Computed values

r²SCAN gives the orthorhombic Tb₃Cu₄Sn₂Ge₂ (1 2 1) surface in Immm a molecular CH₄ adsorption energy (DFT, r2SCAN) of -0.30 eV.

r²SCAN predicts that the (111) surface of Rh3Bi14 in Fddd has a molecular CH₄ adsorption energy (DFT, r2SCAN) of -0.19 eV.